Within r2SCAN meta-GGA, Ti3Re2Al (P4/mmm) is found to have an energy of formation of -0.52 eV per atom.
Within DFT-LDA, Sr2CaMg3 (P4/mmm) (remark: doubtful: it includes the strain energy of another functional's geometry) is found to have an energy of formation of -0.06 eV per atom.
YRe2AlC (Cmcm) was studied in r2SCAN meta-GGA, where its net moment equals 0.00 μB per atom.
amorphous HfO2 with a crystalline HfNbC2 metal gate, with 2 interfacial O atoms per nm² was studied in r2SCAN meta-GGA (remark: a learned potential made the glass), where its work function of the parted electrode equals 5.520 eV and its unrelaxed work of separation equals 3.686 J/m².
a film of NbP(001) on Pt2Si(101) was studied in r2SCAN+rVV10, where its shortest distance across equals 2.71 Å.
Within r2SCAN meta-GGA, MgHf2Rh2 (P4/mbm) is found to have an electrons per atom (filled shells, Hf 5d) of 3.0, a band centre from the Fermi level (filled shells, Hf 5d) of -2.62 eV, an electrons per atom (filled shells, Rh 4d) of 8.4 and a band centre from the Fermi level (filled shells, Rh 4d) of -3.03 eV.
Within r2SCAN meta-GGA, DyCd2SbO6 (R3) is found to have a hole mass (in the ab plane) of 3.8 m_e and a hole mass (along c) of 4.4 m_e.
Within r2SCAN meta-GGA, Ti5Al2Sb (I4/mcm) is found to have an electrons per atom (filled shells, Sb 5p) of 3.7 and a band centre from the Fermi level (filled shells, Sb 5p) of -3.81 eV.